First-principles data

ScTiFe2 in P4/mmm / r2SCAN+SOC / density of states within about 0.2 eV of the Fermi energy 0.743 states/eV per atom / highest spin moment of any atom 0.352 Bohr magnetons / maximum on-site orbital magnetic moment (absolute value) 0.015 Bohr magnetons
cubic BaSi2S5 in Fd-3m / r2SCAN+rVV10 (remark: has imaginary modes) / min. phonon freq. (imag. as negative) -29 cm⁻¹ / maximum phonon frequency 617 cm⁻¹
HgGe2I4 in R-3m / r2SCAN+rVV10 / m_n* parallel to the (001) plane 0.25 m_0 / electron effective mass along [001] 1.1 m_0
monoclinic Mg2Si2As3P in C2, (30-1) surface plane, terminated by As over Mg2Si2AsP, from the bulk band edges / HSE06 / surface IP 5.7 eV
tetragonal ScRuCu2 in P4/mmm / r²SCAN / Sc 3d partial density of states at the Fermi level per eV per Sc atom 0.36 / Ru 4d partial density of states at the Fermi level per eV per Ru atom 0.98 / Cu 3d partial density of states at the Fermi level per eV per Cu atom 0.12
stannite Cu2CdSiTe4, hole transport / r2SCAN with spin–orbit coupling (remark: The undoped crystal's own electrons and holes change the coefficient by 10 μV/K or more up to 10¹⁸ per cm³ at 600 K and up to 10¹⁹ at 900 K, and the second set's often at heavier doping and lower temperature too. Those values hang on the gap, and on giving electrons and holes the same relaxation time. r2SCAN usually makes a gap too narrow. HSE06 gives these bands a gap of 1.10 eV) / Seebeck coefficient at 900 K and a carrier concentration of 1e+18 cm⁻³ 38 uV/K / Seebeck coefficient at 900 K and a carrier concentration of 1e+19 cm⁻³ 382 uV/K / Seebeck coefficient at 900 K and a carrier concentration of 1e+20 cm⁻³ 230 uV/K / Seebeck coefficient at 900 K and a carrier concentration of 1e+21 cm⁻³ 103 uV/K
monoclinic BiIn3S4 in Cc, Au_i center / r2SCAN+rVV10, against HSE06's band edges / energy separation between the deepest defect level and the nearest band edge 0.19 eV
rhombohedral Si2TeSe in R-3m / r²SCAN / atomic volume 22 Å³/atom
Y2ZnSe4 in Fd-3m, Y on Zn's site, in the growth that favours it most / r2SCAN+rVV10 with HSE06 band edges / energy of defect formation with the Fermi level at the gap centre -0.42 eV
rhombohedral SrLa2HfO6 in R3, 300 K / r²SCAN / lattice thermal conductivity along the a axis within a single 100 nm grain 3.1 W/m·K / single-grain lattice thermal conductivity κ_l (b axis, 100 nm grain) 3.1 W/m·K / κ_L ∥ c (within one 100 nm grain) 2.2 W/m·K
NbRhSn half-Heusler / HSE06 with spin–orbit coupling / intrinsic conductivity normalised by the relaxation time τ at 900 K 0.0073 ×10¹⁸ per Ω m s
Hf6N in P-31m / r²SCAN / √⟨u²⟩ per Cartesian component for Hf at 298 K 0.064 Å / √⟨u²⟩ per Cartesian component for N at 298 K 0.068 Å
orthorhombic Hf4Zr2CoBi2 in Amm2 / PBEsol / density of states within about 0.4 eV of the Fermi energy 0.785 states/eV per atom
monoclinic Cu2ZnSiTeSe3 in Cm, hole transport / HSE06 with spin–orbit coupling / Seebeck coefficient at 300 K and a carrier concentration of 1e+18 cm⁻³ 429 uV/K / Seebeck coefficient at 300 K and a carrier concentration of 1e+19 cm⁻³ 241 uV/K / Seebeck coefficient at 300 K and a carrier concentration of 1e+20 cm⁻³ 104 uV/K / Seebeck coefficient at 300 K and a carrier concentration of 1e+21 cm⁻³ 65 uV/K
monoclinic Ag2Pb2US6 in C2/m / r2SCAN+rVV10 / hole effective mass along c 0.55 m_0 / hole mass along the b-axis 1.1 m_0 / effective mass of holes normal to the (100) plane 1.2 m_0
monoclinic Sc3Al2Ge4 in C2/m / r²SCAN / average Bader volume per Sc atom 11.8 Å³ / average Bader volume per Al atom 9.5 Å³ / average Bader volume per Ge atom 28.8 Å³
orthorhombic BaSm2Te4 in Pnma / r2SCAN+rVV10 (remark: 4f levels left out) / ∂E_g/∂p -80.6 meV/GPa / calculated dE_g/d ln V 3.29 eV / calculated a_V (lowest direct gap) 3.29 eV / bulk modulus under hydrostatic loading 40.8 GPa
ScFeZn4 in F-43m / r2SCAN with spin–orbit coupling / magnetocrystalline anisotropy K 0.43 MJ/m³ / magnetic anisotropy energy (MAE) 0.24 meV per magnetic atom
monoclinic MnSb2O6 in C2/m / r2SCAN+U / average Bader volume per Mn atom 9.2 Å³ / average Bader volume per Sb atom 9.5 Å³ / average Bader volume per O atom 13.1 Å³
Y2Pd2Cu15 in R-3m, neutral Cu vacancy, site 18f at 0.3 0 0, Cu-rich / r²SCAN / formation energy of the unrelaxed defect 1.01 eV / net magnetic moment change Δμ 0.0 Bohr magnetons
GdNiBi in F-43m / r2SCAN and HSE06 / high-frequency dielectric constant ε_∞ 17.9 / ionic dielectric constant ε_ion 2.93 / refr. index 4.24 / refractive index anisotropy (Δn) 0.000 / sub-bandgap reflectance 0.382 / electronic polarizability 13.9 Å³ per formula unit
monoclinic K2TcBr4Cl2 in C2/m / r2SCAN+rVV10 / E_above_hull 2 meV/atom / cohesive energy of the solid 3.31 eV atom⁻¹ / theoretical density 3.66 g/cm^3
monoclinic HfTiGeSi3 in C2 / PBEsol (remark: without LO-TO splitting) / highest Γ-point phonon frequency 389 cm⁻¹
rhombohedral BaPb2(CO3)2F2 in R-3m, (0001) surface plane, terminated by Pb over CO3 / r2SCAN+rVV10 / E_cleav 31.8 meV Å⁻² / empty surface state depth below E_C 0.16 eV / half the trace of the surface stress tensor (tensile positive) 0.7 N/m